Calculated properties

compound	symmetry	system	method	remark	result
Y2ZnPt3	#166	fixed Y2ZnNi3 cell	HISS	-	electronic DOS in a window of about ±0.2 eV centered on the Fermi energy 0.319 states/eV per atom
TiAgZn6	P4/mmm	-	LDA	-	electronic DOS in a window of about ±0.2 eV centered on the Fermi energy 0.373 states/eV per atom
ScHfPd4Si2	#38	-	LDA	-	electronic DOS in a window of about ±0.2 eV centered on the Fermi energy 0.456 states/eV per atom
inverse Heusler Mn2NiGa	#216	-	PBEsol	doubtful	electronic DOS in a window of about ±0.2 eV centered on the Fermi energy 0.784 states/eV per atom; mean Fermi velocity ⟨vF⟩ 1.981 10⁵ m/s; spin polarization near EF -45.98 %; maximum spin magnetic moment on a single atom 2.852 Bohr magnetons
MgZrSb2	#164	(10-10) face, d_slab = 10.6 Å	r2SCAN+SOC	-	electronic DOS in a window of about ±0.2 eV centered on the Fermi energy 0.315 states/eV per atom
WPd2NiGe2	#115	at a pressure of 12 GPa	PBEsol	-	electronic DOS in a window of about ±0.2 eV centered on the Fermi energy 0.992 states/eV per atom
CuGaF4	#215	at a pressure of 4 GPa	AM05	-	electronic DOS in a window of about ±0.2 eV centered on the Fermi energy 1.250 states/eV per atom
Zr4AsN2S	#187	-	HSE06	-	electronic DOS in a window of about ±0.2 eV centered on the Fermi energy 0.331 states/eV per atom
CoCu	#164	at a pressure of 5 GPa	MVS	-	electronic DOS in a window of about ±0.2 eV centered on the Fermi energy 0.619 states/eV per atom; spin polarization near EF -58.33 %; maximum spin magnetic moment on a single atom 1.835 Bohr magnetons
LaCuZn2Al	#44	-	HSE12s	-	electronic DOS in a window of about ±0.2 eV centered on the Fermi energy 0.631 states/eV per atom
CrRh4NiAl2	#123	fixed CrRh4NiGa2 cell	TASK	-	electronic DOS in a window of about ±0.2 eV centered on the Fermi energy 1.009 states/eV per atom; spin polarization near EF -5.57 %; maximum spin magnetic moment on a single atom 3.278 Bohr magnetons
YLu3Sb2Se2	#8	-	PBEsol	-	electronic DOS in a window of about ±0.2 eV centered on the Fermi energy 0.384 states/eV per atom; Voigt–Reuss–Hill shear modulus 44.72 GPa; isotropic Young's modulus in the Voigt–Reuss–Hill (VRH) scheme 112.3 GPa; ν_VRH 0.256; isotropic aggregate VP 3.985 km s⁻¹; aggregate shear-wave velocity VS 2.284 km s⁻¹
Ir2NiGe4	-	slab model of the (001) surface, slab thickness of about 11 Å, surface indexed in the ordered cell	HSE06	-	electronic DOS in a window of about ±0.2 eV centered on the Fermi energy 0.358 states/eV per atom
Ni6Zn2N	P4/mmm	-	SG4	-	electronic DOS in a window of about ±0.2 eV centered on the Fermi energy 0.729 states/eV per atom
MnFe5Pd2	#47	under biaxial strain of +2% in the (001) plane	PBEsol	-	electronic DOS in a window of about ±0.2 eV centered on the Fermi energy 0.839 states/eV per atom; spin polarization near EF -50.37 %; maximum spin magnetic moment on a single atom 3.374 Bohr magnetons; total energy per atom referenced to zero strain 3.292 meV atom⁻¹; mean in-plane stress σ∥ (positive = tensile) 2.004 GPa
MgHf2Ni2	-	slab model of the (100) surface, thickness ≈ 7 Å, indices referred to the ordered cell, Sc substituted for the outermost Hf	HISS	-	electronic DOS in a window of about ±0.2 eV centered on the Fermi energy 0.523 states/eV per atom